DFT results

With r²SCAN, we obtain for RhPd₂Cu₅ in I4/mmm a unit cell volume (Z = 2) of 203.6 Å³.

Calculations on Zr₃MoW₂Si₃ in Amm2 with r²SCAN yield a conventional cell volume (Z = 2) of 301.9 Å³.

Calculations on In2AlP2As in P3m1 with GGA-PBEsol yield a conventional cell volume of 146.8 Å³ and a number of atoms in the cell of 6.

Calculations on NaCa2 in P4/nmm with r²SCAN yield a cell volume V of 246.3 Å³ and a number of atoms in the cell of 6.